Computed values

r²SCAN+rVV10 with HSE06 band edges run on monoclinic O9Se2V2 in P21/c, titanium dopant on a vanadium site, 4e Wyckoff site, (x, y, z) = (0.39, 0.13, 0.63) finished: unpaired electrons (charge +2) = 1, unpaired electrons (charge +1) = 0.00, unpaired electrons (charge 0) = 1, unpaired electrons (charge -1) = 0.00
r²SCAN with HSE06 band edges run on orthorhombic O2Sr in Pnma, nitrogen dopant on an oxygen site, Wyckoff position 4c at (0.37, 0.25, 0.57) finished: unpaired electrons (charge +1) = 0.00, unpaired electrons (charge 0) = 1, unpaired electrons (charge -1) = 0.00
r²SCAN with HSE06 band edges run on cubic AlN in Fm-3m, aluminum vacancy (remark: further charges may be stable) finished: unpaired electrons (charge -2) = 1, unpaired electrons (charge -3) = 0.00
r²SCAN with HSE06 band edges run on Tl3BS3 in P21/m, S on Tl's site, site 4f at 0.28 0.55 0.67 (remark: further charges may be stable) finished: unpaired electrons (charge +1) = 0.00, unpaired electrons (charge 0) = 1
r²SCAN with HSE06 band edges run on ilmenite-type ZnGeO3 in R-3, Zn vacancy (remark: further charges may be stable) finished: unpaired electrons (charge +3) = 1, unpaired electrons (charge +2) = 2, unpaired electrons (charge -1) = 1, unpaired electrons (charge -2) = 0.00
r²SCAN with HSE06 band edges run on kieserite (MgSO4·H2O), nitrogen dopant on an oxygen site, 8f site at (0.2, 0.48, 0.85) (remark: further charges may be stable) finished: unpaired electrons (charge 0) = 1, unpaired electrons (charge -1) = 0.00
r²SCAN with HSE06 band edges run on monoclinic BF2KO in P21/c, barium dopant on a potassium site, 4e Wyckoff site, (x, y, z) = (0.35, 0.72, 0.85) (remark: further charges may be stable) finished: unpaired electrons (charge +1) = 0.00, unpaired electrons (charge 0) = 1
r²SCAN+rVV10 with HSE06 band edges run on zinc-blende InP in F-43m, Sn on P's site finished: unpaired electrons (charge 0) = 1, unpaired electrons (charge -1) = 0.00
r²SCAN with HSE06 band edges run on orthorhombic B2CsO6Ta in Pmn21, oxygen vacancy, 2a position with (x, y, z) = (0, 0.04, 0.38) (remark: further charges may be stable) finished: unpaired electrons (charge +2) = 0.00, unpaired electrons (charge +1) = 1
r²SCAN with HSE06 band edges run on trigonal BaF6GaIn in P3m1, silicon dopant on a gallium site finished: unpaired electrons (charge +1) = 0.00, unpaired electrons (charge 0) = 1, unpaired electrons (charge -1) = 0.00
r²SCAN+rVV10 with HSE06 band edges run on K3AlP2 in P-1, P vacancy, site 2i at 0.41 0.41 0.96 (remark: further charges may be stable) finished: unpaired electrons (charge +3) = 0.00, unpaired electrons (charge +2) = 1, unpaired electrons (charge +1) = 0.00
r²SCAN with HSE06 band edges run on tetragonal CuGaMg2S4 in I-42m, hydrogen interstitial finished: unpaired electrons (charge +1) = 0.00, unpaired electrons (charge 0) = 1, unpaired electrons (charge -1) = 0.00
r²SCAN+rVV10 with HSE06 band edges run on rhombohedral S2Sn in R-3m, aluminum dopant on a tin site, Wyckoff position 6c at (0, 0, 0.44) finished: unpaired electrons (charge +1) = 0.00, unpaired electrons (charge 0) = 1, unpaired electrons (charge -1) = 0.00
r²SCAN+rVV10 with HSE06 band edges run on cubic GaIn7P8 in F-43m, oxygen dopant on a phosphorus site, 16e Wyckoff site, (x, y, z) = (0.88, 0.88, 0.88) finished: unpaired electrons (charge +1) = 0.00, unpaired electrons (charge 0) = 1
r²SCAN with HSE06 band edges run on YAP (AlO3Y), magnesium dopant on an aluminum site (remark: further charges may be stable) finished: unpaired electrons (charge 0) = 1, unpaired electrons (charge -1) = 0.00
r²SCAN+rVV10 with HSE06 band edges run on monoclinic F3OV in P21/c, oxygen vacancy (remark: further charges may be stable) finished: unpaired electrons (charge +2) = 0.00, unpaired electrons (charge +1) = 1, unpaired electrons (charge 0) = 2
r²SCAN with HSE06 band edges run on monoclinic GeNb2O6 in Cc, nitrogen dopant on an oxygen site, 4a position with (x, y, z) = (0.06, 0.08, 0.29) finished: unpaired electrons (charge +1) = 0.00, unpaired electrons (charge 0) = 1, unpaired electrons (charge -1) = 0.00
r²SCAN with HSE06 band edges run on monoclinic Ag2CdS2Se2Si in C2, europium dopant on a cadmium site (remark: further charges may be stable) finished: unpaired electrons (charge +1) = 6, unpaired electrons (charge 0) = 7
r²SCAN with HSE06 band edges run on monoclinic B5Ca3ClH2Na2O18S2 in C2/c, calcium vacancy, 4e Wyckoff site, (x, y, z) = (0, 0.39, 0.25) finished: unpaired electrons (charge -1) = 1, unpaired electrons (charge -2) = 0.00
r²SCAN with HSE06 band edges run on scheelite-type CaO4Se, lanthanum dopant on a calcium site finished: unpaired electrons (charge +1) = 0.00, unpaired electrons (charge 0) = 1, unpaired electrons (charge -1) = 0.00
r²SCAN with HSE06 band edges run on orthorhombic AgAlO2, interstitial oxygen finished: unpaired electrons (charge +1) = 1, unpaired electrons (charge -1) = 1, unpaired electrons (charge -2) = 0.00
r²SCAN with HSE06 band edges run on tetragonal Al4C2SSe in I-4, nitrogen dopant on a selenium site (remark: further charges may be stable) finished: unpaired electrons (charge 0) = 1, unpaired electrons (charge -1) = 0.00
r²SCAN+rVV10 with HSE06 band edges run on triclinic AgP15 in P-1, silicon dopant on a phosphorus site, Wyck. 2i, x/a = 0.37, y/b = 0.55, z/c = 0.63 finished: unpaired electrons (charge 0) = 1, unpaired electrons (charge -1) = 0.00
r²SCAN+rVV10 with HSE06 band edges run on Cu2BeSiTe4 in I-42m, Be on Si's site (remark: further charges may be stable) finished: unpaired electrons (charge -1) = 1, unpaired electrons (charge -2) = 0.00
r²SCAN with HSE06 band edges run on calcite-type InBO3 in R-3c, interstitial In (remark: further charges may be stable) finished: unpaired electrons (charge +3) = 0.00, unpaired electrons (charge +2) = 1, unpaired electrons (charge +1) = 0.00
r²SCAN with HSE06 band edges run on tetragonal CdGeN2 in I-42d, cadmium antisite on the germanium site finished: unpaired electrons (charge +3) = 1, unpaired electrons (charge +2) = 0.00, unpaired electrons (charge +1) = 1, unpaired electrons (charge 0) = 2, unpaired electrons (charge -1) = 1, unpaired electrons (charge -2) = 0.00
r²SCAN with HSE06 band edges run on AlVO4 in P-1, Cl on O's site, site 2i at 0.48 0.38 0.29 (remark: further charges may be stable) finished: unpaired electrons (charge +1) = 0.00, unpaired electrons (charge 0) = 1
r²SCAN with HSE06 band edges run on Na2PtH6 in Fm-3m, interstitial Li finished: unpaired electrons (charge +1) = 0.00, unpaired electrons (charge 0) = 1
r²SCAN with HSE06 band edges run on CuMg2InS4 in I-42m, Zn on Cu's site (remark: further charges may be stable) finished: unpaired electrons (charge +1) = 0.00, unpaired electrons (charge 0) = 1
r²SCAN with HSE06 band edges run on MgSnN2 in Pna21, Mg vacancy finished: unpaired electrons (charge +2) = 0.00, unpaired electrons (charge 0) = 0.00, unpaired electrons (charge -1) = 1, unpaired electrons (charge -2) = 0.00
r²SCAN with HSE06 band edges run on AgAlGe2O6 in C2/c, interstitial O (remark: further charges may be stable) finished: unpaired electrons (charge 0) = 0.00, unpaired electrons (charge -1) = 1, unpaired electrons (charge -2) = 0.00
r²SCAN with HSE06 band edges run on monoclinic AlNbO4 in C2/m, W on Nb's site finished: unpaired electrons (charge +1) = 0.00, unpaired electrons (charge 0) = 1